Compound  Space group  Method  Average local spin moment of iron inside atom-centered spheres [Bohr magnetons]
Zr6FeGa2  P-62m  r²SCAN  1.41